| compound | space group | theory | result |
|---|---|---|---|
| CdZn$_3$SSe$_2$Te | Cm, monoclinic | r²SCAN | unit-cell volume 395.8 Å³; number of atoms in the cell 16 |
| TaNbC | P3m1, trigonal | GGA-PBE | unit-cell volume (Z = 1) 42.20 Å³ |